Calculated properties

Compound; Space group; System; Functional; Remark; Result
Ba2TiS4; Pnma; electrons; HSE06 + SOC; -; "S (300 K, doping 1e+18 cm⁻³) -456 μV K⁻¹; S (300 K, doping 1e+19 cm⁻³) -263 μV K⁻¹; S (300 K, doping 1e+20 cm⁻³) -103 μV K⁻¹; S (300 K, doping 1e+21 cm⁻³) -47 μV K⁻¹"
monoclinic Cu₂HgGeSeS₃; Cm; Nb-for-Cu substitution; r2SCAN, against HSE06's band edges; -; depth ΔE of the deepest defect level from the closer of E_c and E_v 0.14 eV
rhombohedral KTe₃O₆F; R-3; at 300 K; r2SCAN meta-GGA; -; "v_median of heat carriers along the axis of largest κ 1.3 km/s; median lifetime of heat-carrying phonons along the direction of highest thermal conductivity 2.9 ps"
tetragonal RaCoAm₂S₅; I4/mcm; -; r2SCAN meta-GGA; -; "Drude plasma frequency 0.57 eV; root-mean-square Fermi velocity 0.70 ×10⁵ m/s; figure of merit ρ_0λ 115 ×10⁻¹⁶ Ω m²; lowest plasma frequency ω_p 0.55 eV; largest intraband plasma frequency 0.61 eV; ρλ product along the best axis 96.9 ×10⁻¹⁶ Ω m²"
tetragonal BaSr₂Cu₂; P4/mbm; -; r2SCAN meta-GGA; -; "lightness (L*) 81; CIE 1976 a* coordinate 0.00; CIE b* 7; chroma (C*_ab) 7"
Cs2PbZn2Te4; C2/m; -; r2SCAN+rVV10; -; "b-axis hole effective mass 0.41 m_e; hole eff. mass (2° from c) 1.0 m_e; effective mass of holes at 2° to the bc-plane normal 12 m_e"
BaMg2; P63/mmc; Sr substituting for Ba, 1 in 12; optB88-vdW; doubtful: it includes the strain energy of another functional's geometry; ΔE_sub 0.0 eV
trigonal Al₂NP; P3m1; -0.8% biaxial strain in the (11-20) plane; HSEsol; -; "computed minimum direct band gap 0.260 eV; energy relative to the unstrained structure 1.912 meV per atom; mean biaxial stress (tension positive) -2.408 GPa"
La2CuInS5; Cmc21; -; r2SCAN meta-GGA; -; "convex hull distance ΔE_hull 40 meV per atom; cohesive energy E_c 4.87 eV per atom; mass density 5.29 g/cm³"
rhombohedral Ta₆Zn₇; R-3m; -; r2SCAN meta-GGA; -; "density of states at the Fermi level with spin-orbit coupling 0.34 per eV per atom; cohesive energy E_c including the spin-orbit interaction 4.41 eV per atom"
orthorhombic Cs₂CaInSb₂; Ibam; -; r2SCAN+rVV10; -; "electric field gradient V_zz at Cs 2.73 ×10²¹ V/m²; asymmetry parameter η of the Cs EFG tensor 0.94; size of the Cs NMR quadrupolar coupling C_Q 0.226 MHz; highest ν_NQR(Cs) 0.044 MHz; electric field gradient V_zz at Ca -1.34 ×10²¹ V/m²; asymmetry parameter η of the Ca EFG tensor 0.95"
Ba3BiAs; Cmmm; -; r2SCAN+rVV10; -; "average Bader volume of Ba 33.9 Å^3; average Bader volume of Bi 65.5 Å^3; average Bader volume of As 51.1 Å^3"
MgHgSn2As4; I-4; -; r2SCAN+rVV10; -; "vibrational Helmholtz energy A_vib at 50 K 27 meV per atom; vibrational Helmholtz energy A_vib at 100 K 21 meV per atom; vibrational Helmholtz energy A_vib at 200 K -3 meV per atom; vibrational Helmholtz energy A_vib at 298 K -38 meV per atom; vibrational Helmholtz energy A_vib at 600 K -188 meV per atom; vibrational Helmholtz energy A_vib at 1000 K -446 meV per atom"
tetragonal W₄SiB; P4/mcc; -; r2SCAN meta-GGA; -; bulk modulus 319 GPa
monoclinic Rb₂PaF₇; C2/c; -; r2SCAN meta-GGA; -; elastic modulus c46 -0.2 GPa
orthorhombic VCoGe; Pnma; -; r2SCAN meta-GGA; -; "electric field gradient V_zz at V 1.52 ×10²¹ V/m²; asymmetry parameter η of the V EFG tensor 0.50; size of the V NMR quadrupolar coupling C_Q 1.91 MHz; highest ν_NQR(V) 0.399 MHz; electric field gradient V_zz at Co -1.12 ×10²¹ V/m²; asymmetry parameter η of the Co EFG tensor 0.98"